First-principles data

At the DFT (r2SCAN) level, MgCoSi2 in Cmcm, orthorhombic shows a R at λ = 450 nm of 50 %, a R at λ = 550 nm of 52 %, a R at λ = 633 nm of 47 % and a R at λ = 650 nm of 47 %.
According to DD-r2SCANH, Bi2Se2IBr in Pm, monoclinic (+1.6% [001] uniaxial strain) has a calculated direct band gap of 2.500 eV.
According to the study of adsorption in HSE06 (starting from r2SCAN's structures), WNiSi(112) surface in Pnma, orthorhombic has a ΔE_O* (HSE06) of -1.366 eV.
According to PET-MAD-S 1.6 (machine-learned potential), Hf2ZrPd3Zn6 in Imm2 has a wavenumber of the lowest-lying optical phonon at the Brillouin zone centre (negative if imaginary) of 15.31 cm⁻¹.
At the r2SCAN and r2SCAN+rVV10 level, lead bromochloride in Pnma, orthorhombic shows a high-frequency dielectric constant of 5.43, a lattice contribution to the permittivity ε_latt of 40.4, a refractive index of 2.33, a double refraction of 0.062, a sub-bandgap reflectance of 0.160 and an αe of 11.6 Å³ per formula unit.
At the r2SCAN+rVV10 level, CrAsSe4 in C2/m, monoclinic (600 K) shows a median free path of the heat carriers of 12 nm, a median group velocity of heat-carrying phonons of 2.2 km s⁻¹ and a thermal-conductivity-weighted median phonon lifetime of 4.8 ps.
At the r2SCAN+rVV10 level, NaCl-type ytterbium arsenide shows an E_coh of 4.08 eV/atom.
At the DFT (r2SCAN) level, SrCa3Ag8 in R3m shows a width of the energy range where the principal components of Re ε differ in sign of 0.00 eV and an average interband contribution to Im(ε) in the 800–2500 nm range of 36.
According to DFT (PBEsol), AuInSe2 in I-42d has a volume of 27.1 A^3/atom.
According to r2SCAN + SOC, Bi3AsTe3 in P21/m, monoclinic (remark: The undoped crystal's own electrons and holes change the coefficient by 10 μV/K or more up to 10²⁰ per cm³ at 300 K, up to 10²¹ at 600 K and up to 10²¹ at 900 K, and the second set's often at heavier doping and lower temperature too. Those values, of which some even have their sign reversed, hang on the overlap, and on giving electrons and holes the same relaxation time. r2SCAN can close a real gap. HSE06 gives these bands no gap) has an intrinsic Seebeck coefficient along the direction of highest electrical conductivity at 300 K of -51 uV/K, an intrinsic Seebeck coefficient along the direction of highest electrical conductivity at 600 K of -79 uV/K, an intrinsic Seebeck coefficient along the direction of highest electrical conductivity at 900 K of -89 uV/K, an undoped Seebeck coefficient along the second-best conducting direction at 300 K of -57 uV/K, an undoped Seebeck coefficient along the second-best conducting direction at 600 K of -112 uV/K and an undoped Seebeck coefficient along the second-best conducting direction at 900 K of -129 uV/K.
At the PET-OMat-S (machine-learned potential) level, Y2SnC in P63/mmc, hexagonal (-1.2% [11-20] uniaxial strain) shows a volume of 22.4 A^3/atom.
According to hybrid DFT (HSE06), Rb3K3CrCl8 in C2/m, monoclinic has a calculated smallest direct gap of 3.42 eV.
According to DFT (r2SCAN), CaYNi8C2 in P6/mmm has a volume of 11.9 A^3/atom.
According to vdW-DF-cx, La2ScAlO6 in R-3, rhombohedral has an E_form of -3.78 eV/atom.
According to DFT (r2SCAN), Sr4In3Sn in Pmm2, orthorhombic has a bulk resistivity times mean free path along the axis where the product is largest of 204 ×10⁻¹⁶ Ω m².
At the DFT (r2SCAN) level, AgB3O5 in Pna21, orthorhombic shows a bulk/shear modulus ratio of 2.84, a longitudinal elastic wave velocity (vl) of 6.45 km s⁻¹, a shear wave velocity of 3.16 km s⁻¹, a vm of 3.55 km s⁻¹, a TD of 486 K and a glass limit of κ_lat of 1.5 W/(m K).